r-BS in R-3m, at 600 K
functional: r²SCAN+rVV10
lattice heat conductivity: 66 W/m-K
isotope-pure lattice thermal conductivity (LTC): 69 W/m-K
lattice thermal conductivity including grain-boundary scattering (100 nm grains): 34 W/m-K
lattice component of thermal diffusivity: 25 mm²/s
volumetric heat capacity at constant volume: 2.63 MJ/(m³ K)
mode-heat-capacity-weighted average anharmonic linewidth as a percentage of frequency: 0.66

CoNi7Si8 in P-1, at 300 K
functional: DFT-r2SCAN
remark: metallic, and in good metals electrons carry most of the heat; the lattice part leaves out scattering by electrons, so may be too high
κ_L along a: 10 W/m-K
lattice thermal conductivity κ_l in the b direction: 10 W/m-K
lattice thermal conductivity along [001]: 9.7 W/m-K